Crystal  Symmetry  Method  Lightness in the CIE L*a*b* color space  a* (CIELAB colour)  b* value  C* (CIELAB color)
PdPtCu₂  P4/mmm, #123  r2SCAN  83  0.00  4  4